DFT results

r2SCAN shifted to the HSE06 gap run on Ho5YN6 (space group C2/m, No. 12) finished: zero-frequency electronic refractive index = 3.00, electronic part of the relative permittivity (εel) = 8.99, refractive index at 589 nm = 2.98, birefringence in the long-wavelength limit = 0.000, birefringence at 589 nm = 0.002, direct optical absorption onset E_onset at 1 μm⁻¹ = 1.39 eV
r2SCAN+U shifted to the HSE06 gap run on CaFeP4O12 (space group C2/c, No. 15) finished: zero-frequency electronic refractive index = 1.61, electronic part of the relative permittivity (εel) = 2.58, refractive index at 589 nm = 1.62, birefringence in the long-wavelength limit = 0.023, birefringence at 589 nm = 0.024, constringence = 69